* Al2Cr3CuSe8 in R3m, rhombohedral: DFT (r2SCAN) elastic stiffness C11 136 GPa, elastic stiffness C12 53.5 GPa, elastic stiffness C13 47.2 GPa, elastic stiffness C33 145 GPa, elastic stiffness C44 36.1 GPa, elastic stiffness C14 8.8 GPa